Calculated properties

Compound, Space group, Theory, Result
NdRu₄P₁₂ skutterudite, -, r2SCAN meta-GGA, field gradient's asymmetry (P) 0.60
Eu₄N₂HBr, R3̄m, r2SCAN meta-GGA, field gradient's asymmetry (Br) 0.00; quadrupole coupling size (Br) 76.5 MHz; highest NQR line (Br) 38.2 MHz
AgCu₃Ta₄O₁₂, Im3̄, r2SCAN meta-GGA, field gradient's asymmetry (Ta) 0.00; quadrupole coupling size (Ta) 228 MHz; highest NQR line (Ta) 48.8 MHz; field gradient Vzz (O) -1.86 ×10²¹ V/m²; field gradient's asymmetry (O) 0.43; quadrupole coupling size (O) 1.15 MHz
Ba₂Cu₂Si, R3̄m, r²SCAN+rVV10, field gradient's asymmetry (Ba) 0.00; field gradient's asymmetry (Cu) 0.00
Ag₂Au₃Sn₂, P1̄, r2SCAN meta-GGA, field gradient's asymmetry (Ag) 0.97; field gradient Vzz (Sn) 17.5 ×10²¹ V/m²; field gradient's asymmetry (Sn) 0.22